We ran r2SCAN+rVV10 on AlSeI (Pca21, no. 29) and found that its field gradient Vzz (I) is 50.9 ×10²¹ V/m², its field gradient's asymmetry (I) is 0.05, its quadrupole coupling size (I) is 847 MHz and its highest NQR line (I) is 254 MHz.
We ran r2SCAN on FeIr3 (Imm2, no. 44) and found that its field gradient Vzz (Fe) is -1.32 ×10²¹ V/m².
We ran r2SCAN+rVV10 on C15H15FN2O2 (P-1, no. 2) and found that its field gradient Vzz (F) is 27.4 ×10²¹ V/m² and its field gradient's asymmetry (F) is 0.16.
When PtGeSe (P21/c, no. 14) is calculated with r2SCAN, the field gradient Vzz (Ge) is 13.1 ×10²¹ V/m², the field gradient's asymmetry (Ge) is 0.23, the quadrupole coupling size (Ge) is 62.2 MHz, the highest NQR line (Ge) is 10.3 MHz, the field gradient Vzz (Se) is -6.82 ×10²¹ V/m² and the field gradient's asymmetry (Se) is 0.33.